* bunsenite (NiO): DFT-PBE (remark: doubtful) cell volume V (8 atoms) 72.03 Å³
* Ni₂GeSi (space group Pmn2₁): MACE-MPA-0 (machine-learned potential) volume of the conventional unit cell 102.8 Å³, number of formula units Z 2, volume per atom 12.85 Å³